DFT results

InGa7PAs7 (Cm) was studied in MACE-MPA-0+D3(BJ) (machine-learned potential), where its unit cell volume equals 745.7 Å³ and its number of formula units Z equals 2.